Calculated properties

tetragonal La₂Co₃PtAs₄ in P4̄m2, no. 115
functional: DFT-r2SCAN
net magnetic moment μ: 0.00 μB/atom

monoclinic Rb₂GdLuO₄ in P2/m, no. 10
functional: r2SCAN+U, at the ground state's structure
estimated energy of the trivalent cerium 5d state below the bottom of the conduction band: 0.04 eV

monoclinic Ca₂MoO₅ in C2, no. 5
functional: DFT-r2SCAN
elastic stiffness constant C11: 125 GPa
elastic stiffness constant C12: 53.1 GPa
elastic stiffness constant C13: 55.8 GPa
elastic stiffness constant C22: 97.6 GPa
elastic stiffness constant C23: 65.2 GPa
elastic stiffness constant C33: 170 GPa

monoclinic Y₂NiB₄O₁₀ in P2₁/c, no. 14, calculated at 600 K
functional: r2SCAN+U
κph ∥ a: 6.0 W/m-K
b-direction phonon thermal conductivity kph: 5.8 W/m-K
c-axis phonon thermal conductivity kph: 6.8 W/m-K